Simulation summary

formula  space group  case  theory  remark  result
Mo₀.₃₈₁Zr₀.₆₁₉S₂  P3̄m1  random mixed crystal  r2SCAN+rVV10  -  mixing energy 39.7 meV/atom; interaction parameter 0.505 eV per shared site; net spin moment 0.13 μB/atom; density 4.10 g/cm³; volume above Vegard's law 1.5 %
In₆W₀.₂₅Te₀.₇₅O₁₂  R3̄  random mixed crystal  r²SCAN  -  mixing energy -0.1 meV/atom; interaction parameter -0.008 eV per shared site; density 7.26 g/cm³; volume above Vegard's law 0.0 %
Ga₀.₅In₀.₅N  P6₃mc  random mixed crystal  r²SCAN  -  mixing energy 45.7 meV/atom; interaction parameter 0.365 eV per shared site; density 6.61 g/cm³; volume above Vegard's law -0.2 %
Cd0.625Mg0.375GeAs2  I-42d  random alloy  r2SCAN+rVV10  -  mixing energy -0.3 meV/atom; interaction parameter -0.005 eV per shared site; density 5.07 g/cm³; volume above Vegard's law 0.0 %
Mo0.889W0.111Se2  P63/mmc  random alloy  r2SCAN+rVV10  -  mixing energy -0.5 meV/atom; interaction parameter -0.016 eV per shared site; density 7.07 g/cm³; volume above Vegard's law 0.0 %
YCr₀.₅Ti₀.₅O₃  Pnma  random mixed crystal  r2SCAN+U  -  mixing energy 5.2 meV/atom; interaction parameter 0.105 eV per shared site; net spin moment 0.00 μB/atom; density 5.50 g/cm³; volume above Vegard's law 0.1 %
GdAl0.5Sc0.5O3  Pnma  random alloy  r²SCAN  -  mixing energy 28.1 meV/atom; interaction parameter 0.562 eV per shared site; net spin moment 0.00 μB/atom; density 6.98 g/cm³; volume above Vegard's law 0.6 %
Y₀.₈₇₅La₀.₁₂₅VO₃  Pnma  random mixed crystal  r2SCAN+U  -  mixing energy 8.4 meV/atom; interaction parameter 0.384 eV per shared site; net spin moment 0.40 μB/atom; density 5.64 g/cm³; volume above Vegard's law 0.2 %
Fe₀.₅Nb₁.₅O₅  C2/c  random mixed crystal  r²SCAN  -  mixing energy 43.2 meV/atom; interaction parameter 0.806 eV per shared site; density 5.19 g/cm³; volume above Vegard's law 0.4 %
V5S3Se  I4/m  random alloy  r²SCAN  -  mixing energy 5.7 meV/atom; interaction parameter 0.068 eV per shared site; net spin moment 0.00 μB/atom; density 4.86 g/cm³; volume above Vegard's law 4.1 %
Y2.25La0.75Ru  Pnma  random alloy  r²SCAN  The cell didn't keep the structure that is given, since the atoms of one kind of site moved 0.22 Å together, so its values are those of a distorted form  mixing energy 9.8 meV/atom; interaction parameter 0.070 eV per shared site; density 6.00 g/cm³; volume above Vegard's law 0.6 %
Fe₀.₇₅Au₀.₂₅  Im3̄m  random mixed crystal  r²SCAN  -  mixing energy 87.1 meV/atom; interaction parameter 0.465 eV per shared site; net spin moment 2.15 μB/atom; density 11.24 g/cm³; volume above Vegard's law 2.8 %
Mg₀.₃₇₅Ni₀.₆₂₅WO₄  P2/c  random mixed crystal  r2SCAN+U  -  mixing energy 0.6 meV/atom; interaction parameter 0.014 eV per shared site; density 7.53 g/cm³; volume above Vegard's law -0.1 %
GdGa₀.₂₅Ti₀.₇₅O₃  Pnma  random mixed crystal  r2SCAN+U  -  mixing energy 3.4 meV/atom; interaction parameter 0.090 eV per shared site; net spin moment 1.25 μB/atom; density 7.33 g/cm³; volume above Vegard's law 0.1 %
Ta₀.₇₅Cr₂.₂₅B₄  Immm  random mixed crystal  r²SCAN  -  mixing energy 46.6 meV/atom; interaction parameter 0.580 eV per shared site; density 7.96 g/cm³; volume above Vegard's law 1.5 %
La₀.₅Pb₀.₅Te  Fm3̄m  random mixed crystal  r2SCAN+rVV10  The cell didn't keep the structure that is given, since its atoms moved up to 1.4 Å from their sites, so its values are those of a distorted form  mixing energy 18.2 meV/atom; interaction parameter 0.146 eV per shared site; density 7.11 g/cm³; volume above Vegard's law 3.5 %
Fe₀.₂₅Ni₀.₇₅MoO₄  P2/c  random mixed crystal  r2SCAN+U  -  mixing energy 0.8 meV/atom; interaction parameter 0.027 eV per shared site; net spin moment 0.00 μB/atom; density 5.62 g/cm³; volume above Vegard's law -0.2 %
LaSc₀.₈₇₅V₀.₁₂₅O₃  Pnma  random mixed crystal  r2SCAN+U  -  mixing energy 3.1 meV/atom; interaction parameter 0.140 eV per shared site; density 5.86 g/cm³; volume above Vegard's law 0.1 %
Sn₀.₇₅Mo₀.₂₅O₂  P4₂/mnm  random mixed crystal  r2SCAN+U  -  mixing energy 10.4 meV/atom; interaction parameter 0.166 eV per shared site; net spin moment 0.17 μB/atom; density 6.70 g/cm³; volume above Vegard's law 0.2 %
LaIn₀.₁₂₅Y₀.₈₇₅O₃  Pnma  random mixed crystal  r²SCAN  -  mixing energy 1.9 meV/atom; interaction parameter 0.086 eV per shared site; density 6.13 g/cm³; volume above Vegard's law 0.0 %
CaLuAlO₄  Pnma  random mixed crystal  r²SCAN  -  mixing energy 74.6 meV/atom; interaction parameter 1.045 eV per shared site; density 6.43 g/cm³; volume above Vegard's law 1.2 %
Ti₀.₂₃₈Pt₀.₇₆₂Se₂  P3̄m1  random mixed crystal  r2SCAN+rVV10  -  mixing energy 30.3 meV/atom; interaction parameter 0.501 eV per shared site; net spin moment 0.00 μB/atom; density 7.98 g/cm³; volume above Vegard's law 3.0 %
Mn₀.₇₆₇V₀.₂₃₃B  Cmcm  random mixed crystal  r²SCAN  -  mixing energy 34.7 meV/atom; interaction parameter 0.388 eV per shared site; net spin moment 0.80 μB/atom; density 6.29 g/cm³; volume above Vegard's law 0.7 %
LuDyO₃  Ia3̄  random mixed crystal  r²SCAN  -  mixing energy 2.7 meV/atom; interaction parameter 0.027 eV per shared site; density 8.90 g/cm³; volume above Vegard's law 0.0 %